GdDyS2Br2 [Pmm2, #25] | r²SCAN+rVV10 | electron mass within layers 5.0 m_e | electron density of states mass 11 m_e | effective density of conduction states at 300 K 9e+20 per cm³ | distance to the next conduction band of its spin 0.00 eV | hole mass 0.55 m_e | hole mass within layers 0.37 m_e
NdYI6 [C2, #5] | r²SCAN+rVV10 | electron mass within layers 0.79 m_e | electron density of states mass 1.1 m_e | effective density of conduction states at 300 K 3e+19 per cm³ | distance to the next conduction band 0.20 eV | hole mass 1.3 m_e | hole mass within layers 2.7 m_e